crystal	space group	theory	result
tetragonal Cu<sub>2</sub>IrGa	P4/mmm	HSE03	lowest optical phonon frequency at Γ (imaginary shown as negative) 138.5 1/cm
monoclinic C<sub>14</sub>H<sub>18</sub>Cl<sub>2</sub>N<sub>2</sub>O<sub>2</sub>Ti	Cc	r²SCAN+rVV10	ΔH<sub>f</sub> -0.4 eV/atom
monoclinic RhTiRuSe<sub>4</sub>	Cm	HSE06	computed spin-resolved band gap (one channel) 0.42 eV
CsMg2Zn2P3	P-4m2	r²SCAN + spin-orbit coupling	SOC-induced valence-band spin splitting 9 meV; coefficient α of the SOC-induced valence-band spin splitting 0.10 eV Å; spin-orbit-induced spin splitting in the conduction band 0.00 meV